Computed values

Compound, Symmetry, Method, Remark, Result
RbClO3, R3m, RPBE, it relaxed far from the starting structure, volume of the conventional unit cell (hexagonal axes) 352.2 Å³; number of formula units Z 3
Gd2MnCoPb2, P-4m2, DFT (PBEsol), -, unit cell volume 135.8 Å³; number of formula units Z 1; volume per atom 22.63 Å³
Ta2WCN2, Amm2, DFT (PBEsol), -, conventional cell volume 126.9 Å³; number of atoms in the cell 12
Ba2Sr3NiCu4, Cmcm, r2SCAN meta-GGA, -, unit cell volume 1174 Å³; number of formula units Z 4; volume per atom 29.35 Å³
niobium(IV) oxide (NbO2), Fm-3m, mBEEF, -, unit cell volume 122.1 Å³; number of formula units Z 4
anhydrous lithium hydroxide (LiOH), P4/nmm, HSEsol, -, unit cell volume 52.68 Å³; number of formula units Z 2; volume per atom 8.780 Å³
Ni3Al, I4/mmm, DFT (PBEsol), -, volume of the conventional unit cell 87.58 Å³; number of formula units Z 2
rubidium hyperoxide (RbO2), I4/mmm, r2SCAN meta-GGA, -, unit cell volume 115.8 Å³; number of formula units Z 2